Task: estimate the r²SCAN result for Lu2HgO4 (P-3m1).
Answer: net magnetic moment 0.00 μB per atom

Q: What does HSE give for SrO2 (C2/c)?
A: The net magnetic moment is 0.00 μB per atom.